Calculated properties

CoSbSe3 in Pnma by r²SCAN+rVV10 → bulk modulus K 50 GPa